Al2In2S3Se (space group Cm, no. 8)
functional: HSE06
remark: doubtful: it includes the strain energy of another functional's geometry
ΔH_mix relative to InAlS2 (C2/m) and InAlSe2 (C2/m): 5.127 meV/atom